Calculated properties

Task: estimate the SevenNet-0 (machine-learned potential) result for ZrHfO4 (space group Pmc21).
Answer: volume of the conventional unit cell 258.3 Å³ and number of formula units Z 2

Task: estimate the PET-MAD-S 1.6 (machine-learned potential) result for B3 ZnO.
Answer: volume of the conventional unit cell 94.33 Å³ and number of formula units Z 4

Task: estimate the r²SCAN result for KZrF5 (space group Immm).
Answer: volume of the conventional unit cell 283.2 Å³, number of atoms in the cell 14 and volume per atom 20.23 Å³

Task: estimate the r2SCAN+rVV10 result for Cs2ZnTe2 (space group Ibam).
Answer: volume of the conventional unit cell (Z = 4) 838.0 Å³

Task: estimate the PET-OMat-S (machine-learned potential) result for InGaSe2 (space group Fd-3m).
Answer: volume of the conventional unit cell 1552 Å³ and number of formula units Z 16

Task: estimate the r2SCAN+rVV10 result for Sr2Bi (space group I4/mmm).
Answer: volume of the conventional unit cell (Z = 4) 464.8 Å³

Q: What does r2SCAN+rVV10 give for phenakite-type Li2BeF4?
A: The volume of the conventional unit cell (hexagonal axes, 126 atoms) is 1332 Å³.

Task: estimate the SevenNet-0 (machine-learned potential) result for MnFe2Pt2Pd5 (space group P4mm).
Answer: volume of the conventional unit cell 141.0 Å³, number of atoms in the cell 10 and volume per atom 14.10 Å³

Task: estimate the GGA-PBEsol result for LaYV2O8 (space group I-4m2).
Answer: volume of the conventional unit cell 336.0 Å³ and number of formula units Z 2

Task: estimate the GGA-PBEsol result for Ta3Ru (space group Fm-3m).
Answer: volume of the conventional unit cell (Z = 4) 261.4 Å³

Task: estimate the revTPSS result for FeAl (space group P2_13).
Answer: volume of the conventional unit cell 100.2 Å³, number of formula units Z 4 and volume per atom 12.52 Å³

Task: estimate the r²SCAN result for La4Zn3Sn (space group R-3m).
Answer: volume of the conventional unit cell (hexagonal axes) 668.2 Å³, number of formula units Z 3 and volume per atom 27.84 Å³

Q: What does GGA-PBE give for NaThAu2Ge2 (space group P-3m1)?
A: The volume of the conventional unit cell (6 atoms) is 133.7 Å³.

Task: estimate the r²SCAN result for Mn2Si3 (space group P-4c2).
Answer: volume of the conventional unit cell 250.0 Å³ and number of atoms in the cell 20

Q: What does HSE give for SrLi2 (space group P6/mmm)?
A: The volume of the conventional unit cell is 103.0 Å³ and the number of atoms in the cell is 3.

Q: What does HSE give for Mg2SbN3 (space group P4_2/mnm)?
A: The volume of the conventional unit cell (24 atoms) is 336.2 Å³.

Task: estimate the DFT-LDA result for CdAlBiTe (space group R3m).
Answer: volume of the conventional unit cell (hexagonal axes, Z = 3) 382.7 Å³ and volume per atom 31.89 Å³

Q: What does GGA-PBE give for BiAlO3 (space group R32)?
A: The volume of the conventional unit cell (hexagonal axes) is 375.9 Å³ and the number of formula units Z is 6.

Task: estimate the r²SCAN result for La2NiSb (space group Pnma).
Answer: volume of the conventional unit cell 449.4 Å³ and number of atoms in the cell 16

Q: What does rVV10 give for CdSn2O2Br2 (space group C2/m)?
A: The volume of the conventional unit cell is 323.6 Å³ and the number of formula units Z is 2.

Task: estimate the r²SCAN result for KCu2As2 (space group I4/mmm).
Answer: volume of the conventional unit cell 186.9 Å³ and number of atoms in the cell 10

Q: What does r²SCAN give for Fe3NiP2 (space group P-62m)?
A: The volume of the conventional unit cell (Z = 3) is 198.4 Å³ and the volume per atom is 11.02 Å³.

Task: estimate the GGA-PBEsol result for NbFeSb (space group F-43m).
Answer: volume of the conventional unit cell 204.2 Å³, number of atoms in the cell 12 and volume per atom 17.02 Å³

Q: What does PET-OMAD-S (machine-learned potential) give for TaZr3 (space group Pmm2)?
A: The volume of the conventional unit cell is 83.53 Å³, the number of formula units Z is 1 and the volume per atom is 20.88 Å³.